Within DFT (r2SCAN), WMnB2 in Amm2 is found to have a volume of the conventional unit cell (8 atoms) of 76.48 Å³ and a volume per atom of 9.560 Å³. Within DFT (r2SCAN), Re3Os in Pm-3n, No. 223 is found to have a cell volume V (8 atoms) of 117.9 Å³. Within DFT-PBEsol, Bi2S3 in P2_1/m, No. 11 is found to have a cell volume of 280.9 Å³ and a number of formula units Z of 2. Within DFT-PBEsol, MoPO5 in P4/n, No. 85 is found to have a unit cell volume of 162.2 Å³ and a number of atoms in the cell of 14. Mg2PtCd in Fm-3m was studied in DFT (r2SCAN), where its cell volume equals 279.5 Å³ and its number of atoms in the cell equals 16. Within DFT (r2SCAN), YInS2 in R-3m, No. 166 is found to have a unit cell volume (hexagonal axes, Z = 3) of 309.0 Å³. Within DFT-PBEsol, Ca2TiSnO6 in I4/m, No. 87 is found to have a unit cell volume of 236.4 Å³, a number of atoms in the cell of 20 and a volume per atom of 11.82 Å³. Within PET-OMat-S (machine-learned potential), SrLa3Mg4 in Cmmm, No. 65 is found to have a cell volume V of 518.8 Å³ and a number of formula units Z of 2. Within r2SCAN+rVV10, MgBeI4 in I4_1/a, No. 88 is found to have a unit cell volume (24 atoms) of 859.4 Å³. Within DFT-PBEsol, MnFe2Pt4Ni4 in Immm, No. 71 is found to have a unit-cell volume (Z = 2) of 276.8 Å³ and a volume per atom of 12.58 Å³. InSnBi in P-43m was studied in DFT (r2SCAN), where its cell volume V (12 atoms) equals 383.1 Å³. Within DFT-PBEsol, WRu2Al in Fm-3m is found to have a volume of the unit cell (Z = 4) of 223.8 Å³ and a volume per atom of 13.98 Å³.